B13P2 (R-3m)
functional: GGA-PBEsol
volume per atom: 9 Å3/atom

AlIn3Te4 (Pm-3m)
functional: HSE
volume per atom: 29 Å3/atom

La5 Sb2 Te1 (P4/mmm)
functional: r²SCAN
volume per atom: 34 Å3/atom

NiCuS2 (P-4m2)
functional: SCAN+rVV10
volume per atom: 17 Å3/atom